Task: estimate the GGA-PBEsol result for half-Heusler LiInGe.
Answer: compression modulus 48 GPa

Experimentally, ScH2 (Fm-3m) has a bulk modulus of 114 GPa.
Task: estimate the GGA-PBEsol result for fluorite-type ScH2 (Fm-3m).
Answer: compression modulus 103 GPa

Q: What does GGA-PBE give for HfTi2B6 (R-3m)?
A: The compression modulus is 249 GPa.

Q: What does GGA-PBE give for ZrNb₂B₆ (P6/mmm, #191)?
A: The compression modulus is 271 GPa.

Task: estimate the GGA-PBEsol result for Sr2Ge (Pnma).
Answer: compression modulus 30 GPa

Measurements on PbTiO3 (P4mm) find a bulk modulus of 81.56 GPa.
Q: What does SCAN give for cubic perovskite PbTiO₃ (relaxed from Pmmm)?
A: The compression modulus is 206 GPa.

Q: What does r²SCAN+U give for FeB₂O₄ (I4̄2d, #122)?
A: The compression modulus is 178 GPa.

Task: estimate the r²SCAN+U result for ScHf₂V₂F₁₅ (R3c, #161).
Answer: compression modulus 9 GPa

Task: estimate the PET-OMAD-S (machine-learned potential) result for ordered Ga₀.₂₅Al₀.₇₅N (P4̄m2, #115).
Answer: compression modulus 191 GPa

Q: What does MACE-MPA-0 (machine-learned potential) give for Ta₂VN₃ (P6̄2m, #189)?
A: The compression modulus is 402 GPa.

Q: What does r²SCAN+rVV10 give for PbICl (Pnma)?
A: The compression modulus is 26 GPa.

Q: What does GGA-PBEsol give for WVC₂ (P6̄m2, #187)?
A: The compression modulus is 290 GPa.

Q: What does GGA-PBEsol give for ScAlN2 (R-3m)?
A: The compression modulus is 233 GPa.

Q: What does GGA-PBE give for WIr (Cmcm)?
A: The compression modulus is 318 GPa.

Q: What does GGA-PBEsol give for B2 TiRu (Pm-3m)?
A: The compression modulus is 235 GPa.

Task: estimate the MACE-MPA-0 (machine-learned potential) result for HfZr₂TiNbN₅ (Imm2, #44).
Answer: compression modulus 268 GPa